Calculations on YSc₆Se₈ (space group P6₃mc, No. 186) with r2SCAN yield a mean ε2 of the transitions between bands from 800 to 2500 nm of 20.0, a mean absorption of a small sphere in water from 700 to 1350 nm of 16.9 μm² per μm³ and a mean absorption of a small sphere in water from 400 to 700 nm of 16.1 μm² per μm³.